| crystal | symmetry | functional | result |
|---|---|---|---|
| ordered Si0.5Ge0.125Sn0.375 | P2 | GGA-PBEsol | unit cell volume (8 atoms) 202.3 Å³; volume per atom 25.29 Å³ |
| LaRu2P2 | I4/mmm | GGA-PBEsol | unit cell volume (Z = 2) 170.6 Å³; volume per atom 17.06 Å³ |
| Fe3Co4Ga | P4/mmm | SevenNet-0 (machine-learned potential) | unit cell volume 93.20 Å³; number of formula units Z 1 |
| Cs4Hg2Te3S | Pm | PET-MAD-S 1.6 (machine-learned potential) | unit cell volume 459.7 Å³; number of formula units Z 1 |